Computed values

Within r2SCAN+rVV10, Li3AsO4·8H2O in No. 1 is found to have a theoretical minimum direct energy gap of 5.16 eV.

Within DFT (r2SCAN), Ba6In2N in No. 225 is found to have an electron population outside the atomic regions per formula unit of 0.34.